Calculated properties

Boltzmann equation in r²SCAN+U gives cubic Cu2O(SeO3) in P2_13 (temperature: 300) (remark: without scattering by spins) an average lattice thermal conductivity at 300 K from the Boltzmann transport equation with r2SCAN+U of 0.77 W/mK, a r2SCAN+U BTE phonon thermal conductivity κ_ph in the direction of poorest heat conduction at 300 K of 0.77 W/mK and a ratio of maximum to minimum directional lattice thermal conductivity at 300 K from the Boltzmann transport equation with r2SCAN+U of 1.00.
r²SCAN shifted to the HSE06 gap with spin–orbit coupling predicts that monoclinic ordered Rb2Mg0.5Cd0.5Pb in C2/m has a calculated energy difference ΔE (absorption onset minus band gap) of 0.41 eV, a lowest photon energy with direct absorption coefficient α_dir ≥ 10 μm⁻¹ of 1.11 eV, an α at 589 nm (direct transitions only) of 58 per μm and an ideal solar cell efficiency for a 0.5 μm thick absorber with direct absorption only of 0.8 %.
HSE gives cubic Y3AlO in Pm-3m (remark: without LO-TO splitting) a highest-frequency Γ mode without LO–TO splitting of 416 cm⁻¹.
r²SCAN predicts that the (150) surface of GdRu2Si in Cmcm has an E_surf of 1.7 J m⁻².
r²SCAN predicts that tetragonal YScMnNiIr in P4/nmm (remark: the magnetic order is undecided) has a net spin moment of 0.9 μB/atom.
r²SCAN+rVV10 predicts that triclinic TlAg2TcBr8 in P-1 has a net spin moment of 0.0 μB/atom.
r²SCAN+rVV10 gives monoclinic MgGeBr4 in P2/m a theoretical density of 4.13 g/cm3, a decomposition energy ΔE_d (compound minus competing phases) of 14 meV atom⁻¹ and a cohesive energy E_c of 3.09 eV per atom.
HSE12s predicts that HfFe6Ge4Si2 in P6/mmm (remark: doubtful: this method may have relaxed the cell to another structure than the given one) has a DOS within ~0.4 eV of E_F of 0.246 states/eV per atom and a largest local magnetic moment (spin contribution) of 3.239 μB.
r²SCAN+rVV10 gives trigonal SrMg2Sb2 in P-3m1 an average Sr Bader charge of 1.44 e, an average Mg Bader charge of 1.56 e and an average Sb Bader charge of -2.27 e.
HSE gives hexagonal BaZnGeO4 in P6_3 a calculated minimum direct band gap of 4.87 eV and a calculated band gap with SOC of 4.80 eV.
MS1 gives Mg4P6N12S in I-43m a formation energy from the elements of -1.0 eV per atom.
r²SCAN gives orthorhombic SrRhZn in Pnma a L* value of 78, an a* (CIELAB colour) of 0.00, a CIELAB b* (+ yellow, − blue) of 0.00 and a C*_ab of 0.00.
HSE gives β-Ge3N4 in P63/m a calculated VBM–CBM gap of 3.8 eV.
r²SCAN with spin–orbit coupling gives triclinic MgH2P2O6·4H2O in P-1 a hole-band spin splitting of 0.00 meV, an α (VB spin splitting) of 0.00 eV Å, a conduction-band spin splitting Δ_c of 0.00 meV and a spin-splitting strength α in the conduction band of 0.00 eV Å.
r²SCAN+rVV10 predicts that monoclinic K2Hg2Te2S in C2/m has a density of states effective mass for electrons of 0.62 mₑ, an electron effective density of states (Nc) at 300 K of 1.2e+19 per cm³, an energy separation to the next conduction band of 1.66 eV, a hole effective mass m_h* of 0.77 mₑ, a m_h* (DOS) of 2.3 mₑ and an effective density of states in the valence band at 300 K of 8.6e+19 per cm³.
r²SCAN predicts that cubic Ni5CoS8 in F-43m has a formation energy from the elements of -0.5 eV per atom.